Simulation summary

NbV4Ga3 (space group Im-3m), double counting: fixed, bands: r2scan, kelvin: 600
functional: r²SCAN+DMFT at 600 K with a fixed double counting, paramagnetic
paramagnetic DMFT band gap: 0.0 eV
largest long-lived local moment along one axis in paramagnetic DMFT: 0.57 Bohr magnetons
largest DMFT instantaneous on-site magnetic moment (z component): 1.97 Bohr magnetons

Hf₃Co₄Ge₂Si₂ (space group Immm, no. 71)
functional: PBEsol+DMFT at 600 K with a fixed double counting, paramagnetic
paramagnetic DMFT band gap: 0.0 eV
m*/m_band (DMFT): 1.33
coefficient of the T-linear electronic heat capacity per formula unit in DMFT: 29.0 mJ/(mol K²)
largest DMFT instantaneous on-site magnetic moment (z component): 1.40 Bohr magnetons
largest long-lived local moment along one axis in paramagnetic DMFT: 0.19 Bohr magnetons

FeCo₂Pd₂Pt (space group Amm2, no. 38)
functional: PBEsol+DMFT at 600 K with a fixed double counting, paramagnetic
paramagnetic DMFT band gap: 0.0 eV
largest DMFT instantaneous on-site magnetic moment (z component): 2.97 Bohr magnetons
largest long-lived local moment along one axis in paramagnetic DMFT: 2.81 Bohr magnetons

Ti₅Pb₃ (space group Cmcm, no. 63)
functional: PBEsol+DMFT at 600 K with a fixed double counting, paramagnetic
paramagnetic DMFT band gap: 0.0 eV
m*/m_band (DMFT): 1.39
coefficient of the T-linear electronic heat capacity per formula unit in DMFT: 32.4 mJ/(mol K²)
largest DMFT instantaneous on-site magnetic moment (z component): 1.72 Bohr magnetons
largest long-lived local moment along one axis in paramagnetic DMFT: 0.37 Bohr magnetons